Calculated properties

formula; space group; method; remark; alloy formation enthalpy from the P42/mnm parent compounds PbO2 and SnO2 [meV per atom]
SnPb3O8; Immm; PBE+D3; doubtful: the cell and its end members may not have kept one structure; 9.459